DFT results

With r2SCAN+rVV10, we obtain for FeBaC [P4/nmm, No. 129] a single-layer strain on separation from the parent crystal of -0.6 %, an interlayer distance in the bulk crystal of 9.58 Å and a shortest interlayer contact distance d_min of 4.92 Å.
With r2SCAN+rVV10, we obtain for Hf2PSe2 [R-3m, No. 166] a single-layer strain on separation from the parent crystal of 0.0 %, an interlayer distance in the bulk crystal of 9.24 Å and a shortest interlayer contact distance d_min of 3.73 Å.